DFT results

DFT (r2SCAN) predicts that La2Rh3Al5 (Ibam) has a hull distance of 59 meV per atom, a cohesive energy E_c of 5.06 eV per atom, an electronic density of states at the Fermi level N(E_F) of 0.54 per eV per atom, a band-structure Sommerfeld coefficient γ_band of 12.8 mJ/(mol K²) and a crystal density of 6.26 g/cm^3.

DFT (r2SCAN) gives LaPtCuIn2 (P4/nmm) a hull distance of 73 meV per atom, a cohesive energy E_c of 4.31 eV per atom, an electronic density of states at the Fermi level N(E_F) of 0.72 per eV per atom, a band-structure Sommerfeld coefficient γ_band of 8.50 mJ/(mol K²), a crystal density of 9.36 g/cm^3 and a formation energy per atom including spin-orbit coupling of -0.641 eV per atom.

DFT (r2SCAN) gives ordered Zr1.5Ti0.5Rh (P4/mmm) a hull distance of 65 meV per atom, a cohesive energy E_c of 6.00 eV per atom, an electronic density of states at the Fermi level N(E_F) of 0.72 per eV per atom, a band-structure Sommerfeld coefficient γ_band of 5.10 mJ/(mol K²) and a crystal density of 7.88 g/cm^3.

DFT (r2SCAN) gives YIr2Ga2 (I4/mmm) a hull distance of 16 meV per atom, a cohesive energy E_c of 5.61 eV per atom, an electronic density of states at the Fermi level N(E_F) of 0.38 per eV per atom, a band-structure Sommerfeld coefficient γ_band of 4.50 mJ/(mol K²), a crystal density of 11.49 g/cm^3 and a formation energy per atom including spin-orbit coupling of -0.783 eV per atom.